Calculated properties

N6Th3W (space group Cmc2_1)
functional: DFT-r2SCAN
electrons per atom (filled shells, N 2p): 3.9
band centre from the valence band top (filled shells, N 2p): -2.09 eV